First-principles data

* YBiCl6 [P-6]: HSE computed smallest direct gap 4.41 eV
* K₃NbO₄ [I-43m, No. 217]: GGA-PBE computed smallest direct gap 4.48 eV
* Rb₃TbCl₆ [R3, No. 146]: HSE (remark: 4f levels left out) computed smallest direct gap 6.59 eV
* Li₂AlF₅ [Immm, No. 71]: r²SCAN computed smallest direct gap 8.45 eV